Calculated properties

GGA-PBE run on CdCr2O5 [C2/c] finished: magnetic moment = 4.0 μB/formula unit
r²SCAN run on LiNi2Si [Fm-3m] finished: magnetic moment = 0.00 μB/formula unit